ZrFe<sub>6</sub>Ge<sub>4</sub> in R-3m | r²SCAN | unit-cell volume (hexagonal axes) 450.8 Å³ | number of formula units Z 3
Eu<sub>5</sub>Cl<sub>2</sub>Br<sub>8</sub> in P4/n | PBE+U | unit-cell volume 948.0 Å³ | number of formula units Z 2 | volume per atom 31.60 Å³
V4AgS8 in I-4m2 | MACE-MPA-0 (machine-learned potential) | unit-cell volume (26 atoms) 477.9 Å³
C28H18N6 in P-1 | rVV10 | unit-cell volume 501.6 Å³ | number of atoms in the cell 52 | volume per atom 9.646 Å³
Sc2Ni5RhB4 in Cmmm | optB88-vdW | unit-cell volume 261.9 Å³ | number of formula units Z 2
cubic perovskite rubidium magnesium chloride | PBEsol | unit-cell volume (5 atoms) 123.1 Å³ | volume per atom 24.62 Å³
HfTa<sub>3</sub>C<sub>4</sub> in Cmmm | r²SCAN | unit-cell volume (Z = 2) 182.4 Å³
NiCoCrNbO6 in Pna21 | r2SCAN+rVV10 | unit-cell volume 424.8 Å³ | number of atoms in the cell 40 | volume per atom 10.62 Å³
SiO2 in Pmmn | r²SCAN | unit-cell volume (Z = 24) 1302 Å³
PbSiC2 in P-4m2 | PBEsol | unit-cell volume 54.75 Å³ | number of atoms in the cell 4 | volume per atom 13.69 Å³
BaCo<sub>2</sub>F<sub>6</sub> in P-31m | MACE-MPA-0 (machine-learned potential) | unit-cell volume (Z = 1) 148.8 Å³
CuScO2 in P4/mmm | LDA | unit-cell volume (4 atoms) 39.52 Å³
AgAuSn in I4mm | r2SCAN-L | unit-cell volume 123.2 Å³ | number of atoms in the cell 6
BiPb<sub>2</sub>NbO<sub>6</sub> in Amm2 | MACE-MPA-0 (machine-learned potential) | unit-cell volume 352.1 Å³ | number of atoms in the cell 20 | volume per atom 17.61 Å³
tetragonal WSi2 in I4/mmm | PBEsol | unit-cell volume 80.28 Å³ | number of formula units Z 2
Ta<sub>4</sub>HfW<sub>5</sub> in P4/mmm | r²SCAN | unit-cell volume (10 atoms) 170.8 Å³